DFT results

| compound | symmetry | functional | result |
|---|---|---|---|
| Ca$_{3}$Ni$_{6}$Sb$_{5}$ | Pmmn | r2SCAN meta-GGA | volume of the unit cell 538.2 Å³; number of formula units Z 2; volume per atom 19.22 Å³ |
| Ir$_{2}$GeSi$_{2}$ | I4/mmm | DFT-LDA | volume of the unit cell (10 atoms) 156.9 Å³ |
| Ge$_{4}$Si$_{3}$C | R3m | PET-OMat-S (machine-learned potential) | volume of the unit cell (hexagonal axes) 467.3 Å³; number of formula units Z 3 |
| chalcopyrite CdSiAs$_{2}$ | - | r²SCAN+rVV10 | volume of the unit cell 378.7 Å³; number of formula units Z 4; volume per atom 23.67 Å³ |
| RbF2 | I4/mmm | HISS+SOC | volume of the unit cell 114.6 Å³; number of atoms in the cell 6 |
| Sc$_{2}$IrO$_{6}$ | P321 | r2SCAN meta-GGA | volume of the unit cell 315.6 Å³; number of atoms in the cell 27 |
| ReRu2Sb | I4/mmm | r2SCAN meta-GGA | volume of the unit cell (Z = 2) 123.9 Å³ |
| Ga4P3As | P-43m | GFN1-xTB (tight binding) | volume of the unit cell 182.8 Å³; number of atoms in the cell 8 |
| Nb$_{2}$CrBC$_{2}$ | Cmcm | r2SCAN meta-GGA | volume of the unit cell 249.1 Å³; number of atoms in the cell 24 |
| RbLi3Al4H4 | Pm, monoclinic | PET-OMAD-S (machine-learned potential) | volume of the unit cell 229.2 Å³; number of atoms in the cell 12; volume per atom 19.10 Å³ |
| MgCdSSe | R3m | DFT-LDA | volume of the unit cell (hexagonal axes, 12 atoms) 234.1 Å³ |
| Ba$_{2}$AuP | Fm$\bar{3}$m | PET-MAD-S 1.6+D3(BJ) (machine-learned potential) | volume of the unit cell (Z = 4) 478.2 Å³ |
| Pb$_{2}$Zn$_{3}$S$_{2}$Se$_{3}$ | Imm2 | WC | volume of the unit cell 535.5 Å³; number of atoms in the cell 20; volume per atom 26.77 Å³ |
| scheelite CaWO$_{4}$ | - | PET-MAD (a learned potential that was trained on r²SCAN), at its own relaxed structure and not DFT's | volume of the unit cell (Z = 4) 312.5 Å³; volume per atom 13.02 Å³ |
| LiWO$_{3}$ | R3c | r²SCAN+rVV10 | volume of the unit cell (hexagonal axes) 308.1 Å³; number of formula units Z 6 |
| Mo$_{4}$RuAlN$_{2}$ | P$\bar{6}$m2 | r2SCAN meta-GGA | volume of the unit cell (8 atoms) 100.4 Å³; volume per atom 12.55 Å³ |